Calculated properties

Within HSE06+BSE, CsSrBi in P4/nmm is found to have a median optical transition energy of 2.904 eV.